Simulation summary

[r2SCAN shifted to the HSE06 gap] KCON5 (space group P21/c): refractive index (589 nm, 42° from c) = 1.53, refractive index for 589 nm light polarised parallel to the b-axis = 2.25, 589 nm refractive index along an indicatrix axis inclined at 47° to a = 3.41
[r2SCAN] Hf5PdZn4 (space group P4/mmm): ρλ along the worst axis = 73.2 ×10⁻¹⁶ Ω m²
[r2SCAN's bands fitted to HSE06's (with spin-orbit coupling)] zirconium nitride fluoride (space group P2_1/c): band-gap energy of the bands employed, from HSE06 with spin-orbit coupling (SOC) = 3.29 eV
[r2SCAN+rVV10] Zn4MnTe5 (space group I-4): electron DOS effective mass = 1.1 mₑ, N_c at room temperature = 2.9e+19 cm^-3, spacing of the two lowest conduction bands in the spin channel of the CBM = 0.11 eV, effective hole mass = 0.70 mₑ, density-of-states mass m_d* for holes = 1.7 mₑ, hole effective density of states (Nv) at room temperature = 5.7e+19 cm^-3
[r2SCAN] YMg4Au2 (space group P4_2/mnm): ω_p = 4.54 eV, rms Fermi velocity ⟨v_F²⟩^(1/2) = 5.42 ×10⁵ m/s, interconnect figure of merit ρλ = 14.2 ×10⁻¹⁶ Ω m², plasma frequency along the direction where it is lowest = 3.93 eV, largest principal value of ω_p = 5.56 eV, product of bulk resistivity and mean free path (ρ_0λ) along the optimal axis = 10.5 ×10⁻¹⁶ Ω m²
[r2SCAN] Ti4Zn2In5 (space group P2/m): density of states at the Fermi level = 0.31 per eV per atom
[r2SCAN+rVV10 shifted to the HSE06 gap] RbNaHfCl6 (space group P-31c): refractive index n (λ → ∞) = 1.65, high-frequency dielectric constant = 2.74, 589 nm refractive index = 1.68, optical birefringence (λ → ∞) = 0.000, double refraction for 589 nm light = 0.000, Abbe no. = 35
[r2SCAN] AuGaSiO5 (space group P1): D_calc = 5.76 g cm⁻³, energy above the lowest-energy combination of other phases = 72 meV atom⁻¹, cohesive energy = 4.90 eV per atom, density of states at the Fermi level = 0.10 per eV per atom
[r2SCAN with spin–orbit coupling] Mg2Ge3O8 (space group C2/m), holes: thermopower at 900 K for a doping level of 1e+18 cm⁻³ = 887 uV/K, thermopower at 900 K for a doping level of 1e+19 cm⁻³ = 688 uV/K, thermopower at 900 K for a doping level of 1e+20 cm⁻³ = 490 uV/K, thermopower at 900 K for a doping level of 1e+21 cm⁻³ = 291 uV/K
[r2SCAN] KNa4H5 (space group C2/m): hole effective mass at 10° from the c axis = 2.1 mₑ, hole effective mass along the b axis = 2.6 mₑ, hole mass 10° off the bc-plane normal = 4.0 mₑ
[r2SCAN+rVV10 shifted to the HSE06 gap] Li2Ga2Te3Se (space group C2): refractive index for 589 nm light polarised parallel to the b-axis = 2.77, refractive index (589 nm, 14° from c) = 2.80, 589 nm refractive index along an indicatrix axis inclined at 13° to a = 2.85
[r2SCAN] Y4N2Te2S (space group C2/m): ⟨ħω_LO⟩ = 40 meV
[r2SCAN+U] Cr14MoO24 (space group P-1): E_above_hull = 63 meV atom⁻¹, D_calc = 5.11 g cm⁻³
[r2SCAN with spin–orbit coupling] NaClO4·2H2O (space group P-1), free holes (remark: The holes are so heavy that they may hop rather than move in bands, which the calculation assumes): thermopower at room temperature for a doping level of 1e+18 cm⁻³ = 786 uV/K, thermopower at room temperature for a doping level of 1e+19 cm⁻³ = 587 uV/K, thermopower at room temperature for a doping level of 1e+20 cm⁻³ = 389 uV/K, thermopower at room temperature for a doping level of 1e+21 cm⁻³ = 194 uV/K
[r2SCAN+rVV10] KPrO2(10-14) with an AuSn(0001) overlayer, fit 3: shortest interatomic distance across the interface = 2.20 Å
[r2SCAN+rVV10 with HSE06 band edges] TlLuTe2 (space group R-3m), Lu self-interstitial (Lu_i), growth conditions most conducive to defect formation (remark: further charges may be stable): E_f(q = +3, E_F = E_VBM) = 2.29 eV, E_f(q = +2, E_F = E_VBM) = 2.27 eV